## Ca4Sb2N [I4/mmm, #139]
r²SCAN+rVV10 results
theoretical band gap with spin-orbit coupling: 0.00 eV

## Al7Sb9 [F-43m, #216]
HSE06 results
theoretical band gap: 0.0 eV

## MoxW1−xS2 (x = 0.25)/HgI2 bilayer
r²SCAN+rVV10 with HSE06 band edges results
electron barrier from the lower sheet into the upper: -0.0309 eV

## α-MoNiO4
r²SCAN+U results
electrons per atom (filled shells, Ni 3d): 8.1
band centre from the valence band top (filled shells, Ni 3d): -2.44 eV
electrons per atom (filled shells, Mo 4d): 3.3
band centre from the valence band top (filled shells, Mo 4d): -4.42 eV
electrons per atom (filled shells, O 2p): 4.9
band centre from the valence band top (filled shells, O 2p): -2.92 eV

## PtIrFeTa [Pmmm, #47]
r2SCAN results
colour CIELAB (L*): 82
colour CIELAB (a*): -1
colour CIELAB (b*): -2
colour CIELAB (C*): 3

## SrRuO4 [I41/a]
r2SCAN results
density: 4.80 g/cm³
energy above competing phases: -2 meV/atom
cohesive energy: 5.05 eV/atom

## AgMg2Sr2 [C2/c, #15]
r2SCAN results
formation energy: -0.1 eV/atom

## V2La5KO13 [C2/m, #12]
r2SCAN results
distance to the next valence band: 0.02 eV

## Rb2PtCl6 [Fm-3m], interstitial H
r²SCAN+rVV10 with HSE06 band edges results
transition level above valence band (+1/0): 1.36 eV
transition level below conduction band (+1/0): 1.79 eV

## MgB2F8 [C2/m, #12]
r²SCAN+rVV10 results
energy above hull: 62 meV/atom
cohesive energy: 5.21 eV/atom
density: 2.66 g/cm³

## Rh5Ti [Cmmm, #65], under uniaxial strain of +1% in the [001] direction
HISS results
density of states within about 0.2 eV of the Fermi level: 0.572 states/eV per atom
energy relative to the unstrained cell: 1.313 meV/atom
uniaxial stress, positive in tension: 3.088 GPa

## CeB2C [R-3m, #166]
r2SCAN results
mean Bader basin volume (Ce): 18.0 Å³
mean Bader basin volume (B): 7.9 Å³
mean Bader basin volume (C): 13.8 Å³

## ZnBa2O3 [C2/c, #15], neutral oxygen monovacancy, 4e (0, 0.41, 0.25), O-rich environment
r2SCAN results
unrelaxed formation energy: 5.03 eV
change of net moment: 0.0 μB

## Al2Ga4Ca3 [C2/m, #12], neutral carbon in an interstitial position, cell size N_atoms = 27
r2SCAN results
density of states within about 0.4 eV of the Fermi level: 0.347 states/eV per atom

## Rb2Sb2STe2Se [P1, #1]
PBEsol results
remark: doubtful
mean electronic relative permittivity: 7.687
long-wavelength refractive index (mean over directions): 2.773

## Au2IrCoLa8 [P2/m, #10], 193Ir Mössbauer spectrum
r2SCAN results
isomer shift against Ir metal (Ir): 3.19 mm/s

## AgSc5S8 [F-43m, #216], ε_biax = +1% in the (111) plane, all other strains zero
r2SCAN results
theoretical smallest direct gap: 1.721 eV

## AlTi4N3 MAX phase
PBEsol+DMFT results
largest lasting moment of a d shell in the paramagnet: 0.064 μB
largest instantaneous moment of a d shell: 1.537 μB
mass enhancement of the quasiparticles: 1.175

## Ba4AgAuO6 [Cmcm], holes
HSE06+SOC results
Seebeck coefficient at 300 K (doping 1e+18 per cm³): 547 μV/K
Seebeck coefficient at 300 K (doping 1e+19 per cm³): 350 μV/K
Seebeck coefficient at 300 K (doping 1e+20 per cm³): 166 μV/K
Seebeck coefficient at 300 K (doping 1e+21 per cm³): 56 μV/K

## YScPd [Pnma]
r2SCAN results
absorption of a small sphere in water (400 to 700 nm): 22 μm²/μm³
absorption of a small sphere in water (700 to 1350 nm): 6.4 μm²/μm³

## trigonal TiS2(0001) on top of tetragonal AlInP2(100) [zincblende (110)]
r²SCAN+rVV10 results
work of separation: 0.32 J/m²
shortest distance across: 2.14 Å
interface dipole: 1.22 eV

## WV2C2Si [P63/mmc]
WC results
volume: 11 Å³/atom

## Na10SrSn12 [I-43m]
r2SCAN results
shear modulus: 12.3 GPa
Young's modulus: 31.4 GPa
Poisson ratio: 0.27
density: 4.05 g/cm³
hydrostatic bulk modulus: 23.2 GPa
universal anisotropy index: 0.58

## Cs2MgCdAsP [I212121]
PBEsol results
mean electron effective mass: 0.21 m_e

## NiCrP [Pnma, #62]
r2SCAN results
site moments (Cr): 2.83 μB
site moments (Ni): 0.07 μB
site moments (P): -0.12 μB

## NaLi3B2F10 [C2/m], +1% biaxial strain in the (001) plane, other dimensions held
HSE06 results
lowest optical phonon at the zone centre (negative if imaginary): -94.94 cm⁻¹

## LiTlNbCl6 [P-31c]
r²SCAN+rVV10 results
hole mass (in the ab plane): 22 m_e
hole mass (along c): 6.5 m_e

## Ga4IrRhSr2 [Amm2, #38]
r2SCAN results
absorption of a small sphere in water (400 to 700 nm): 28 μm²/μm³
absorption of a small sphere in water (700 to 1350 nm): 5.7 μm²/μm³

## Zn2MnBa2As2O2 [I4/mmm, #139], antiferromagnetic order between adjacent (001) planes
r2SCAN results
net magnetic moment: 0.0 μB/atom

## (100) Sn2Mg3O7 surface [Cmc21, #36], terminated by O over Mg, from the bulk band edges
r2SCAN results
surface ionization energy: 7.0 eV

## La8P3Se4S [R-3m, #166]
r²SCAN+rVV10 results
colour CIELAB (L*): 46
colour CIELAB (a*): -10
colour CIELAB (b*): -17
colour CIELAB (C*): 20

## C14H14N2O4S [P-1, #2]
r²SCAN+rVV10 results
formation energy: -0.2 eV/atom